Formula & Symmetry & Functional & Remark & Result \\
\hline
Ra₂P₂PoS₅ & P1̄, #2 & r2SCAN+rVV10 & - & unit-cell volume (Z = 2) 569.0 Å³ \\
B₅AsP₄ & I4̄m2, #119 & r2SCAN+rVV10 & - & unit cell volume (20 atoms) 240.0 Å³ \\
ScVTa₂O₈ & P2, #3 & r2SCAN & - & unit cell volume (12 atoms) 136.2 Å³; volume per atom 11.35 Å³ \\
Ni₂In₂GaSnO₈ & Cm, #8 & r2SCAN & - & unit cell volume 335.2 Å³; number of formula units Z 2 \\
N (nitrogen) & P6₃/mmc, #194 & r2SCAN+D3(BJ) & doubtful: two programs disagree under rVV10 & unit cell volume 89.21 Å³; number of atoms in the cell 4 \\
Ba₃Sr & Fm3̄m, #225 & AM05 & - & cell volume 939.5 Å³; number of formula units Z 4 \\
TlCeW₂O₈ & C2/c, #15 & r2SCAN+U & - & unit cell volume (48 atoms) 682.1 Å³ \\
CrTaNb₂N₄ & R3̄m, #166 & PBEsol & - & unit cell volume (hexagonal axes) 239.9 Å³; number of atoms in the cell 24; volume per atom 9.997 Å³ \\